| Crystal | Space group | System | Functional | Result |
|---|---|---|---|---|
| monoclinic BiGa2AlB4O12 | C2, no. 5 | neutral vacancy on the Al sublattice (V_Al), under aluminum-rich conditions | DFT-r2SCAN | unrelaxed formation energy 14.97 eV; change of net moment 1 μB |
| Ga(010)/FeB-structured HfSi(111) interface | - | - | r²SCAN+rVV10 | work of separation 2.32 J/m²; work of adhesion (at most twice the metal's surface energy) 2.32 J/m²; contact angle 41 degrees; spacing 1.09 Å |